Calculated properties

In2AlGa3N6 [Pm] | DFT (r2SCAN) | electron effective mass m* 0.15 mₑ
In$_5$AlP$_6$ [P31m, No. 157] | DFT (r2SCAN) | electron effective mass m* 0.11 mₑ
TlMn2SbCl8 [C2/m] | r²SCAN+U+rVV10 | electron effective mass m* 0.97 mₑ
InAlK$_2$Te$_4$ [I$\bar{4}$2m, No. 121] | hybrid DFT (HSE06) | electron effective mass m* 0.35 mₑ
Zn$_3$Hg$_2$CdS$_6$ [P3m1, No. 156] | PBEsol+U | electron effective mass m* 0.08 mₑ
AgCuIn2Te4 [I-42m] | r²SCAN+rVV10 | electron effective mass m* 0.06 mₑ
SrPb$_2$S$_3$ [P$\bar{3}$m1, No. 164] | DFT-PBEsol | electron effective mass m* 0.22 mₑ
Tl$_2$RbGeS$_3$ [C2/m, No. 12] | r²SCAN+rVV10 | electron effective mass m* 0.75 mₑ
CrY$_2$SbO$_7$ [Imma, No. 74] | r²SCAN+U | electron effective mass m* 0.70 mₑ
NaLi2Nb3O6 [Cm] | BLYP (remark: doubtful) | electron effective mass m* 1.59 mₑ
UTl$_5$Te$_5$ [P$\bar{1}$, No. 2] | r²SCAN+rVV10 | electron effective mass m* 2.70 mₑ
ordered Cd$_{0.2}$Zn$_{0.8}$Te [P3m1, No. 156] | DFT-PBEsol | electron effective mass m* 0.08 mₑ